Calculated properties

β-germanium(IV) nitride, +3% biaxial strain in the (11-20) plane, other dimensions held; r²SCAN; direction-averaged hole mass m_h (harmonic mean) 1.564 m₀; E_strained − E_unstrained 29.59 meV/atom; average in-plane stress (σ_xx + σ_yy)/2 (tensile > 0) 12.43 GPa
2H-MoS2 in P63/mmc, C on S's site next to a vacancy of S; HSE; spin magnetic moment in the 0 charge state 0 μ_B; spin magnetic moment in the -1 charge state 1 μ_B; spin magnetic moment in the -2 charge state 2 μ_B
AgZn2AlSe4 in I-42m, In on Zn's site, in the growth that favours it most; r2SCAN with HSE06 band edges (remark: further charges may be stable); energy of formation for net charge +1 with the electron chemical potential at the VBM -0.94 eV; energy of formation for net charge -1 with the electron chemical potential at the VBM 3.56 eV
In₀.₃₁₂₅Ga₀.₆₈₇₅As₀.₁₈₇₅Sb₀.₈₁₂₅/AlAsSb (Sb fraction 0.8125) heterojunction, coherently strained to (001)-oriented GaSb; HSE06 with spin–orbit coupling; conduction band offset E_c(second layer) − E_c(first layer) 0.666 eV; valence band offset E_v(first layer) − E_v(second layer) 0.482 eV; calculated energy gap of the first layer 0.292 eV; calculated energy gap of the second layer 1.44 eV
Ca–Zr–B–P glass (68 at.% Ca, 20 at.% Zr, 7 at.% B and 5 at.% P); r²SCAN (remark: a learned potential made the glass; the alloy has partly unmixed; this method failed its lab check); combined electronic and vibrational thermal conductivity at 100 K 1.99 W/(m K); combined electronic and vibrational thermal conductivity at 150 K 2.86 W/(m K); combined electronic and vibrational thermal conductivity at 200 K 3.71 W/(m K); combined electronic and vibrational thermal conductivity at 250 K 4.55 W/(m K); combined electronic and vibrational thermal conductivity at 400 K 7.03 W/(m K); combined electronic and vibrational thermal conductivity at 500 K 8.65 W/(m K)
Fr4CrTe4 in I-42m; r2SCAN+rVV10; energy above hull (E_hull) 63 meV/atom; mass per unit volume 5.43 g/cm3; formation enthalpy with spin-orbit coupling -0.903 eV atom⁻¹
tetragonal lead disulfide in No. 140, hole-type charge carriers; r2SCAN with spin–orbit coupling (remark: The undoped crystal's own electrons and holes change the coefficient by 10 μV/K or more up to 10¹⁸ per cm³ at 300 K, up to 10¹⁹ at 600 K and up to 10¹⁹ at 900 K, and the second set's often at heavier doping and lower temperature too. Those values, of which some even have their sign reversed, hang on the gap, and on giving electrons and holes the same relaxation time. r2SCAN usually makes a gap too narrow. HSE06 gives these bands a gap of 0.25 eV); 900 K Seebeck coefficient when doped to 1e+18 carriers per cubic centimeter -38 μV K⁻¹; 900 K Seebeck coefficient when doped to 1e+19 carriers per cubic centimeter 13 μV K⁻¹; 900 K Seebeck coefficient when doped to 1e+20 carriers per cubic centimeter 128 μV K⁻¹
trigonal AlCrUO₆ in No. 163; r2SCAN+U; VBM offset between the two spin channels 0.79 eV; onset of opposite-spin states above the bottom of the conduction band 0.09 eV